InAl2B28 (P1) was studied in DFT-r2SCAN, where its states at the Fermi level per eV per atom of its element (In 5s) equals 0.53, its states at the Fermi level per eV per atom of its element (In 5p) equals 0.035, its states at the Fermi level per eV per atom of its element (Al 3p) equals 0.034 and its states at the Fermi level per eV per atom of its element (B 2p) equals 0.025.